Computed values

| Formula | Symmetry | Functional | Result |
|---|---|---|---|
| CsY₂TlSe₄ | No. 187 | hybrid DFT (HSE06) | volume of the unit cell 246.5 Å³; number of formula units Z 1; volume per atom 30.81 Å³ |
| Hg₅SeTe₄ | No. 119 | vdW-DF2 | volume of the unit cell (20 atoms) 742.5 Å³; volume per atom 37.12 Å³ |